Task: estimate the r2SCAN+rVV10 with HSE06 band edges result for Ge on the As site (GeAs) in As2 Ba1 F12 (P1) (site 1a at 0.9 0.67 0.74) (remark: further charges may be stable).
Answer: transition level below conduction band (+1/0) 7.44 eV, transition level above valence band (0/-1) 2.57 eV and transition level below conduction band (0/-1) 5.48 eV

Task: estimate the r2SCAN with HSE06 band edges result for Y vacancy in Sr2YTaO6 (P21/c).
Answer: transition level below conduction band (+3/+2) 4.49 eV, transition level below conduction band (+2/+1) 4.10 eV and transition level above valence band (-2/-3) 1.51 eV

Task: estimate the HSE06 result for an Al vacancy (VAl) in Al2 Ca1 F2 O8 Sr5 (Fmm2) (remark: further charges may be stable).
Answer: transition level below conduction band (+3/+2) 5.46 eV, transition level above valence band (+2/+1) 1.04 eV, transition level below conduction band (+2/+1) 4.96 eV, transition level above valence band (+1/-1) 1.40 eV and transition level below conduction band (+1/-1) 4.60 eV

Q: What does DD-RSH-CAM give for the W self-interstitial (W_i) in 3R-WSe2 (remark: further charges may be stable)?
A: The transition level below conduction band (+3/+2) is 1.44 eV, the transition level above valence band (+2/+1) is 0.53 eV, the transition level below conduction band (+2/+1) is 1.01 eV, the transition level above valence band (+1/0) is 1.08 eV and the transition level below conduction band (+1/0) is 0.47 eV.

Task: estimate the r2SCAN with HSE06 band edges result for an O vacancy (VO) in gamma-WO3 (site 4e at 0.22 0.04 0.51) (remark: further charges may be stable).
Answer: transition level below conduction band (+2/+1) 0.02 eV, transition level above valence band (+1/0) 2.90 eV and transition level below conduction band (+1/0) 0.00 eV

Task: estimate the r2SCAN with HSE06 band edges result for C on N's site in antiperovskite Ca3BiN (Pm-3m).
Answer: transition level below conduction band (+1/0) 1.03 eV, transition level above valence band (0/-1) 0.56 eV and transition level below conduction band (0/-1) 0.49 eV

Task: estimate the r2SCAN with HSE06 band edges result for La on the Ba site (LaBa) in tetragonal BaTiO3 (remark: further charges may be stable; By its imaginary polar vibration the perfect crystal would distort at 0 K, and these numbers are for the undistorted form).
Answer: transition level below conduction band (+1/0) 0.00 eV

Task: estimate the r2SCAN with HSE06 band edges result for antisite Ge on the N sublattice (GeN) in Ca4 Ge1 N4 (P2_1/c) (site 4e at 0.4 0.52 0.61) (remark: further charges may be stable).
Answer: transition level below conduction band (+3/+2) 2.31 eV, transition level above valence band (+2/+1) 0.64 eV, transition level below conduction band (+2/+1) 1.81 eV, transition level above valence band (+1/0) 1.10 eV and transition level below conduction band (+1/0) 1.36 eV

Task: estimate the r2SCAN with HSE06 band edges result for Fe on the Ga site (FeGa) in Al3 Ga1 N4 (Pmn2_1).
Answer: transition level below conduction band (+2/+1) 4.71 eV, transition level above valence band (+1/0) 0.76 eV, transition level below conduction band (+1/0) 4.20 eV, transition level above valence band (0/-1) 3.57 eV and transition level below conduction band (0/-1) 1.40 eV